DFT results

| Crystal | Symmetry | System | Functional | Result |
|---|---|---|---|---|
| La₀.₅Mg₀.₅CoGe | P4/nmm, No. 129 | chemically disordered alloy | r2SCAN | average lanthanum–cobalt nearest-neighbour (NN) separation 3.01 angstrom; average lanthanum–germanium nearest-neighbour (NN) separation 3.15 angstrom; average magnesium–cobalt nearest-neighbour (NN) separation 2.77 angstrom; average magnesium–germanium nearest-neighbour (NN) separation 3.05 angstrom |
| Hg₀.₇₄₃Mg₀.₂₅₇Te | F4̄3m, No. 216 | chemically disordered alloy | r²SCAN+rVV10 | average mercury–tellurium nearest-neighbour (NN) separation 2.83 angstrom; average magnesium–tellurium nearest-neighbour (NN) separation 2.79 angstrom |